Computed values

We ran DFT (r2SCAN) on orthorhombic Mn2Ir [Cmcm] and found that its shear modulus is 102 GPa and its Young's modulus is 251 GPa.

When triclinic C14H17N5O [P-1] is calculated with r²SCAN+rVV10, the mean Bader basin volume (C) is 9.0 Å³, the mean Bader basin volume (H) is 6.7 Å³, the mean Bader basin volume (O) is 12.5 Å³ and the mean Bader basin volume (N) is 13.5 Å³.

We ran DFT (r2SCAN) on triclinic Rh7Ir4Pt [P-1] and found that its nearest neighbours (Rh–Rh) is 2.66 Å, its nearest neighbours (Rh–Ir) is 2.67 Å and its nearest neighbours (Rh–Pt) is 2.70 Å.

When BaLaAgSeS2 [Cmcm] is calculated with r²SCAN+rVV10 shifted to the HSE06 gap, the refractive index at long wavelengths is 2.43, the electronic permittivity is 5.92, the refractive index at 589 nm is 2.59, the birefringence at long wavelengths is 0.069, the birefringence at 589 nm is 0.083 and the onset of direct absorption at 1 per μm is 3.06 eV.

When LiNbO2 [P63/mmc] (+2% biaxial strain in the (10-10) plane) is calculated with SOGGA, the lowest optical phonon at the zone centre (negative if imaginary) is 60.60 cm⁻¹, the mean electronic relative permittivity is 8.520 and the long-wavelength refractive index (mean over directions) is 2.919.

When Nb2S [P4/nmm] is calculated with linear response in r²SCAN, the electron-phonon coupling λ is 0.91.

When TlCaScCl6 [P-31c] is calculated with r²SCAN+rVV10, the field gradient Vzz (Sc) is -0.29 ×10²¹ V/m², the field gradient's asymmetry (Sc) is 0.00, the quadrupole coupling size (Sc) is 1.52 MHz, the highest NQR line (Sc) is 0.326 MHz, the field gradient Vzz (Cl) is 4.64 ×10²¹ V/m² and the field gradient's asymmetry (Cl) is 0.82.

We ran DFT (PBEsol) on orthorhombic Co5Cu7 [Cmmm] and found that its bulk modulus is 194 GPa.

When AlCrRh4Ga2 [P4/mmm] (at 6 GPa) is calculated with DFT (PBEsol), the net magnetic moment is 0.00 μB/atom.

When trigonal InScB2N4 [P3m1] (on the lattice of InAlB2N4) is calculated with hybrid DFT (HSE06), the onset of strong absorption (10 per μm) is 4.217 eV, the reflectance at 589 nm is 17.45 %, the refractive index at 589 nm is 2.435, the extinction coefficient at 589 nm is 0.000, the refractive index at 193 nm is 2.429 and the extinction coefficient at 193 nm is 0.878.

We ran HSE06+SOC on n-type conduction in tetragonal Ag2CuPS4 [I-4] and found that its Seebeck coefficient at 900 K (doping 1e+18 per cm³) is -482 μV/K, its Seebeck coefficient at 900 K (doping 1e+19 per cm³) is -291 μV/K, its Seebeck coefficient at 900 K (doping 1e+20 per cm³) is -150 μV/K and its Seebeck coefficient at 900 K (doping 1e+21 per cm³) is -110 μV/K.

When HgSiSe [Pmn21] is calculated with DFT (r2SCAN) (remark: without LO-TO splitting), the highest zone-center phonon frequency is 303 cm-1.